crystal & space group & system & method & remark & result \\
\hline
tetragonal Fe2TbB2 & I4/mmm, #139 & - & MACE-MPA-0 (machine-learned potential) & - & volume per atom 12.4 Å³ per atom \\
PbBiFeTiO$_6$ & Imm2, #44 & - & r2SCAN+U & - & m*$_{DOS}$ (electrons) 1.4 m₀; effective density of states at the conduction band edge at room temperature 4e+19 per cm³; spacing of the two lowest conduction bands in the spin channel of the CBM 0.12 eV; hole effective mass m$_p$* 0.81 m₀; hole density-of-states effective mass 1.5 m₀; N$_v$ at room temperature 4.7e+19 per cm³ \\
C6H4CuN6O4 & C2/m & - & r2SCAN+rVV10 & - & average Bader volume of Cu 9.8 Å^3; average Bader volume of C 9.4 Å^3; average Bader volume of O 16.3 Å^3; average Bader volume of N 10.2 Å^3; average Bader volume of H 5.8 Å^3 \\
ZrPdIn$_2$ & P4/mmm, #123 & - & r2SCAN+SOC & - & heat of formation -0.52 eV atom⁻¹ \\
Sr6RhGa2 & P-62m & - & r2SCAN & - & real relative permittivity (n² − k²) at 633 nm -8.2; imaginary part of the dielectric function at 633 nm 12 \\
KSb & P2$_1$/c, #14 & vacant Sb site, Wyckoff 4e, fractional coordinates (0.32, 0.6, 0.29), defect formation energy minimized over allowed chemical potentials & r2SCAN+rVV10 with HSE06 band edges & further charges may be stable & ΔE$_f$(q = +1) with the Fermi energy at the VBM 0.07 eV; ΔE$_f$(q = 0) with the Fermi energy at the VBM 0.82 eV; ΔE$_f$(q = -1) with the Fermi energy at the VBM 1.56 eV \\
Ba$_3$Mn$_2$RuO$_9$ & R3m, #160 & - & r2SCAN+U and HSE06 & - & optical permittivity ε$_{opt}$ 5.56; ionic dielectric constant 19.4; n 2.36; Δn 0.309; below-bandgap Fresnel reflectance 0.164; electronic polarisability 28.9 Å³ per formula unit \\
CsCu2PdCl8 & C2/m & - & r2SCAN+rVV10 & - & volume per atom 25.6 Å³ per atom \\
ordered Cd$_{0.5}$Zn$_{0.5}$O & Pna2$_1$, #33 & - & GW (G0W0 from r2SCAN) & - & QP weight at the VBM 0.70; QP renormalization factor Z$_{CBM}$ 0.78 \\
CaTaNb2O8 & Cmmm & - & r2SCAN & - & plasma energy ħω_p 0.22 eV; √⟨v_F²⟩ 1.17 ×10⁵ m/s; min. plasma freq. 0.15 eV; maximum plasma frequency 0.26 eV; ρ$_{0λ}$ along the best axis 884 ×10⁻¹⁶ Ω m²; spin polarisation of the current 100 % \\
CsTiNbO$_5$ & Pnma, #62 & - & r2SCAN+D3 & - & average sound velocity v$_m$ 3.13 km s⁻¹; max. P-wave velocity V$_P$ over all directions 6.59 km s⁻¹; minimum sound velocity over all directions 2.37 km s⁻¹; acoustic impedance Z (polycrystal) 25.2 MRayl; Cahill–Watson–Pohl κ$_L$,min at room temperature 0.89 W/m·K \\
TiPd$_6$Zn$_5$ & P2/m, #10 & - & r2SCAN & - & NN Pd–Zn separation 2.64 Å; NN Ti–Pd separation 2.65 Å \\
Ag(111) on WSi2(110) (molybdenum disilicide structure) & - & - & r2SCAN+rVV10 & - & work of separation W$_{sep}$ 2.20 J/m^2; W$_{adh}$ (upper limit 2 × metal surface energy) 2.20 J/m^2; Young–Dupré contact angle 39 deg; interlayer distance at the interface 2.37 Å \\
KAuSe$_2$ & P4/mbm, #127 & - & PBEsol & - & heat of formation -0.57 eV atom⁻¹ \\
Fr$_3$AlGe$_2$O$_7$ & C2/c, #15 & - & r2SCAN & - & average Bader volume of Fr 39.7 Å^3; average Bader volume of Al 3.5 Å^3; average Bader volume of Ge 7.9 Å^3; average Bader volume of O 17.9 Å^3 \\
HfZrPd4Zn2 & P4/mmm & - & r2SCAN & - & C11 207 GPa; C12 122 GPa; C13 152 GPa; C33 174 GPa; C44 48.0 GPa; C66 16.0 GPa \\
Hg3SbBr3 & Pm & - & r2SCAN+rVV10 & - & m$_e$* 0.14 m₀ \\
Ni$_2$FeSbO$_6$ & R3, #146 & - & r2SCAN+U & - & maximum on-site magnetic moment 3.92 μB; saturation magnetization 0.11 T; energy change from FM to the most stable non-FM ordering -61 meV per magnetic atom \\
Ca2Pd2Sn & C2/c & - & r2SCAN & - & bulk resistivity times mean free path along the axis where the product is largest 26.1 ×10⁻¹⁶ Ω m² \\
BaZrN$_2$ & P4/nmm, #129 & native N interstitial & HSE06 & - & (0/+) charge transition level above the VBM 1.16 eV; (0/+) charge transition level below the CBM 0.91 eV; (-/0) charge transition level above the VBM 1.30 eV; (-/0) charge transition level below the CBM 0.77 eV \\
P4/mmm MnGa(101) on P63/mmc Ta2AlC(0001) & - & - & r2SCAN+rVV10 & - & work of separation W$_{sep}$ 4.14 J/m^2; shortest nearest-neighbor distance across the interface 2.62 Å; contact potential V$_c$ -0.52 eV \\
Ba$_3$Rh$_2$MoO$_9$ & P6$_3$/mmc, #194 & - & r2SCAN & - & volume per atom 13.5 Å³ per atom \\
Y$_3$Ni & Pnma, #62 & - & r2SCAN & - & bulk resistivity times mean free path along the axis where the product is largest 41.0 ×10⁻¹⁶ Ω m²; spin polarisation of the current -12 % \\
TaMn & R$\bar{3}$m, #166 & - & r2SCAN & - & K$_0$ 154 GPa \\